First-principles data

BaGdAgS3 (Cmcm, orthorhombic), temp. 300 K
functional: r2SCAN+rVV10
median group speed of heat-carrying modes in the direction of poorest heat conduction: 1.5 km s⁻¹
median relaxation time of heat-carrying phonons along the lowest-κ direction: 15 ps